Calculated properties

Mg3Ni2Ga (Fd-3m); isotropic Eliashberg theory in r2SCAN; r2SCAN superconducting transition temperature from isotropic Eliashberg theory including any spin-orbit correction 0.0 K